When Li2NiW2O8 in P-1, No. 2 is calculated with r2SCAN+U, the ρ is 7.04 g/cm^3 and the signed distance to the hull of all other phases (positive above) is -9 meV/atom.
When Nb3GeN in Cmcm, No. 63 is calculated with DFT-r2SCAN, the bulk modulus B is 226 GPa.
When rhombohedral antimony (at 0.5 GPa) is calculated with DFT (LDA), the direction-averaged Drude plasma frequency is 2.683 eV, the in-plane Drude plasma frequency is 2.994 eV, the ω_p ∥ c is 1.915 eV, the direction-averaged ρλ is 65.03 10⁻¹⁶ Ω m², the ρλ perpendicular to the c-axis is 54.48 10⁻¹⁶ Ω m² and the ρ_0λ along c is 106.1 10⁻¹⁶ Ω m².
When YbSBr in Pmmn, No. 59 is calculated with r2SCAN+rVV10, the ρ is 5.65 g/cm^3, the signed distance to the hull of all other phases (positive above) is 68 meV/atom, the atomisation energy per atom is 4.24 eV/atom and the total DOS at the Fermi energy is 0.56 per eV per atom. Experiment gives it a density of 5.6 g/cm³ (FeOCl type, X-ray density).
We ran DFT-r2SCAN on MgS in Fm-3m (on the lattice of MgSe) and found that its theoretical electronic band gap is 3.10 eV.
When ThGa in Cmcm, No. 63 is calculated with DFT-PBE, the ρ is 9.72 g/cm^3, the signed distance to the hull of all other phases (positive above) is -21 meV/atom, the atomisation energy per atom is 4.98 eV/atom and the total DOS at the Fermi energy is 0.93 per eV per atom.
When CaMg2Sb2 in P-3m1 is calculated with mBJ, the m_e* is 0.34 m₀.
When Li2Zr2NbN4 in R-3m, No. 166 is calculated with DFT-r2SCAN, the magnetization M is 0.00 μ_B/atom.